First-principles data

Compound, Symmetry, Theory, Bulk modulus [GPa]
trigonal SrCa2Te3, "P-3m1, trigonal", r²SCAN+rVV10, 40
tetragonal CaGeN2, "I-42d, tetragonal", r2SCAN, 126
monoclinic GdV2O4, "C2, monoclinic", r²SCAN+U, 174
cubic Co2ScAl3O8, "P4_332, cubic", r²SCAN+U, 196
tetragonal Zr3InN, "P4/mbm, tetragonal", r2SCAN, 145
orthorhombic K3Al2(PO4)3, "Pna2_1, orthorhombic", r2SCAN, 34
C10H15NO, P21, r²SCAN+rVV10, 13
orthorhombic La5RuSi2, "Pbam, orthorhombic", r2SCAN, 53
Al2V2O7, C2/c, r²SCAN+U, 137
Mn3Co, P4/mmm, r2SCAN, 110
tetragonal LiCd2InSe4, "I-42m, tetragonal", PET-OMAD-S+D3(BJ) (machine-learned potential), 45
tetragonal Nb3W4Cr, "P4/mmm, tetragonal", r2SCAN, 254
orthorhombic Cu5AgZn2, "Amm2, orthorhombic", r2SCAN, 139
orthorhombic Sc4Hf, "Cmmm, orthorhombic", r2SCAN, 63
ReGaSi, P4/nmm, r2SCAN, 221
hexagonal Mg2Mn3O8, "P6_3mc, hexagonal", r²SCAN+U, 158
orthorhombic Sc3GeSe2, "Immm, orthorhombic", r2SCAN, 84
tetragonal Fe4Ir5Ga, "P4/mmm, tetragonal", r2SCAN, 256
hexagonal TmCd2, "P6/mmm, hexagonal", r2SCAN, 65
NiSb2, Pnnm, r2SCAN, 96
rhombohedral Ba2AgO2F, "R-3m, rhombohedral", HSE06, 48
monoclinic Fr2Ga2Sb2O, "C2/m, monoclinic", PET-MAD-S 1.6 (machine-learned potential), 28
tetragonal TaWN, "P4/nmm, tetragonal", r2SCAN, 340
hexagonal Mg13Ag3, "P-6m2, hexagonal", r2SCAN, 49
tetragonal MgPdPt2, "P4/mmm, tetragonal", r2SCAN, 183
Ba8Bi5Te, I-4, r²SCAN+rVV10, 29
SrHgO2, R-3m, r2SCAN, 63